* Mn(OH)3 (P1): r2SCAN+rVV10 net spin moment 0.00 Bohr magnetons per atom
* EuIr4Si2 (Cmmm, No. 65): DFT (r2SCAN) net spin moment 0.96 Bohr magnetons per atom